With r²SCAN+U, we obtain for Rb2Ni2TeO6 in C2/m a vibrational entropy (50 K) of 23 J/(mol K), a vibrational entropy (100 K) of 69 J/(mol K), a vibrational entropy (200 K) of 165 J/(mol K), a vibrational entropy (298 K) of 244 J/(mol K), a vibrational entropy (600 K) of 414 J/(mol K) and a vibrational entropy (1000 K) of 548 J/(mol K).